First-principles data

NbBO4 (I41/amd) by r²SCAN+rVV10 → cell volume (24 atoms) 211.7 Å³
Pt (Fm-3m) by SevenNet-l3i5 (machine-learned potential) → volume of the conventional unit cell 62.90 Å³, number of atoms in the cell 4
B2 ZnAu (#221) by DFT (r2SCAN) → cell volume (2 atoms) 31.24 Å³
NbZrPb2O6 (#160) by SevenNet-0 (machine-learned potential) → conventional cell volume (hexagonal axes) 437.6 Å³, number of formula units Z 3
FeHf5Sb2 (#140) by DFT (PBE) → unit-cell volume (Z = 4) 661.8 Å³
Lu4Te3S4 (#12) by DFT (r2SCAN) → cell volume V (Z = 2) 578.5 Å³
ZnPd9Mg2 (#123) by DFT (r2SCAN) → cell volume V (Z = 1) 179.5 Å³
CrKP2S7 (#5) by DFT (PBE) → unit cell volume (22 atoms) 553.5 Å³